DFT results

| formula | space group | functional | remark | result |
|---|---|---|---|---|
| VS2 | R3 | r2SCAN+rVV10 | - | energy barrier for interlayer sliding 0.22 meV Å⁻²; energy barrier for interlayer sliding at the more resistant gap if two exist 0.24 meV Å⁻² |
| monoclinic NpPaSe₄Tl₂ | No. 10 | r2SCAN+rVV10 | - | magnetic moment 0.0 μ_B/atom |
| triclinic NaSCN·2H₂O | No. 2 | r2SCAN+rVV10 | - | E_exfol 23.8 meV Å⁻²; per-atom exfoliation energy 49 meV per atom; monolayer ionization potential 6.09 eV; 1L electron affinity 1.38 eV |
| NaRa2ReO6 | Fm-3m | DFT (r2SCAN) | - | calculated bandgap 2.4 eV |
| CuZrBr6 | C2 | PBEsol+DMFT | - | max. long-lived d moment (PM state) 0.052 μB; max. d-shell μ_inst 0.291 μB |
| monoclinic N₃O₉Tb | No. 14 | r2SCAN+rVV10 | - | Bader volume averaged over Tb sites 13.1 Å³; Bader volume averaged over N sites 5.7 Å³; Bader volume averaged over O sites 14.2 Å³ |
| amorphous In90Ge10 oxide | - | r2SCAN with HSE06's shift | a learned potential made the glass | n(633 nm) 2.112 |
| tetragonal Ba₄O₁₀Ru₃ | No. 139 | DFT (r2SCAN) | - | degree of spin polarization of the current -68 % |